Simulation summary

| Formula | Space group | Functional | Remark | Result |
|---|---|---|---|---|
| AsBe4ITe2 | I-4 | r2SCAN+rVV10 | - | total magnetic moment 0.00 μB/formula unit |
| LiIr2O6 (lithium iridium oxide) | R3 | r2SCAN meta-GGA | - | total spin moment per formula unit 0.00 μB |
| MgAlCrO4 (magnesium aluminum chromium oxide) | P-4m2 | r2SCANh | - | total magnetic moment 0.00 μB/formula unit |
| intermetallic Ti7Sn | I4/mmm | r2SCAN+SOC | another spin order may be lower | total spin moment 0.60 μB per formula unit |
| TiAg | Pm-3m | AM05 | another spin order may be lower | total moment μ_tot 0.96 μB per formula unit |
| Na2TlCaF8 (sodium thallium calcium fluoride) | Pmmm | r2SCAN meta-GGA | - | net magnetic moment 1.00 μB per formula unit |
| intermetallic Pd5PbBi | I4/mmm | r2SCAN meta-GGA | - | total spin moment 0.00 μB per formula unit |
| Cs2NaBiCl6 | P-3m1 | r2SCAN+rVV10 | - | net moment per formula unit 0.00 μB |
| intermetallic CoRhPt4 | Cmmm | GGA-PBEsol | another spin order may be lower | net moment per formula unit 3.39 μB |
| Ag2Al3Fe2GaRh8 | I4/mmm | r2SCAN meta-GGA | another spin order may be lower | total spin moment per formula unit 9.68 μB |
| Tl4WO5 (thallium tungsten oxide) | I-4 | r2SCAN meta-GGA | - | total magnetic moment per formula unit 0.00 μB |
| V2O5 | P4/n | r2SCAN+U+rVV10 | - | total spin moment 0.00 μB/formula unit |
| intermetallic Fe5Co6Ga | Immm | r2SCAN meta-GGA | - | total spin moment 24.87 μB/formula unit |
| S5TeW3 | P-62m | r2SCAN+rVV10 | - | total moment μ_tot 0.00 μB per formula unit |
| magnesium germanium nitride | Pmc21 | r2SCAN meta-GGA | - | magnetic moment 0.00 μB per formula unit |
| P6Si7Zn3 | I-43m | r2SCAN meta-GGA | - | total spin moment 0.00 μB/formula unit |
| intermetallic YGa3 | P63/mmc | r2SCAN meta-GGA | - | net moment per formula unit 0.00 μB |
| lacunar spinel GaNb4S8 | - | r2SCANh | - | magnetic moment 0.00 μB/formula unit |
| Hf2IrPd3 | P4mm | r2SCAN meta-GGA | - | total magnetic moment 0.00 μB/formula unit |
| Rh2IrPt6B (rhodium iridium platinum boride) | R3m | r2SCAN meta-GGA | - | net moment per formula unit 0.00 μB |
| Fe12GaSi3 (iron gallium silicide) | R-3m | r2SCAN meta-GGA | - | total spin moment per formula unit 27.42 μB |
| PdAl2Se3 | Cc | r2SCAN meta-GGA | - | total magnetization per formula unit 0.00 Bohr magnetons |
| AsCuF6N2 | Pna21 | r2SCAN+rVV10 | - | total spin moment 0.00 μB per formula unit |
| KO6OsSrTc | F-43m | r2SCAN meta-GGA | - | net moment per formula unit 0.00 μB |
| LaRuSi (lanthanum ruthenium silicide) | P4/nmm | r2SCAN meta-GGA | - | net magnetic moment 0.00 μB/formula unit |
| SrMo2Cr2O9 (strontium molybdenum chromium oxide) | I4/mmm | PBE+U | another spin order may be lower | magnetic moment 7.87 μB/formula unit |
| intermetallic Au5Ni4 | I4/mmm | r2SCAN meta-GGA | another spin order may be lower | total moment μ_tot 2.18 μB per formula unit |
| intermetallic Ni4Co3In3 | P2/m | GGA-PBEsol | another spin order may be lower | total spin moment 5.59 μB per formula unit |
| YZrB4 (yttrium zirconium boride) | P6/mmm | r2SCAN meta-GGA | - | net magnetic moment 0.00 μB per formula unit |
| Mn3Nb7O14 | Cmcm | r2SCAN meta-GGA | the magnetic order is undecided | magnetic moment per formula unit 0.00 μB |
| spinel CuS4V2 | - | rev-vdW-DF2 | in its own antiferromagnetic order | total moment μ_tot 0.00 μB per formula unit |
| Ni21Sn2B6 (nickel tin boride) | Fm-3m | r2SCAN meta-GGA | - | total magnetic moment per formula unit 1.62 μB |